First-principles data

Formula, Symmetry, Method, Result
CsNpVCl6, P312, r2SCAN+U, number of electrons in occupied 5p states per Cs atom 6.0; occupied Cs 5p band center relative to the valence band maximum -8.08 eV; number of electrons in occupied 6d states per Np atom 1.6; number of electrons in occupied 5f states per Np atom 4.2; occupied Np 5f band center relative to the valence band maximum -0.39 eV; number of electrons in occupied 3d states per V atom 3.6
Zr3TiN4, R-3m, DFT (r2SCAN), "number of electrons in occupied 4d states per Zr atom 2.4; zirconium 4d band centre (filled states only, Fermi level at zero) -4.40 eV; number of electrons in occupied 3d states per Ti atom 2.5; titanium 3d band centre (filled states only, Fermi level at zero) -3.54 eV; number of electrons in occupied 2p states per N atom 4.2; nitrogen 2p band centre (filled states only, Fermi level at zero) -5.32 eV"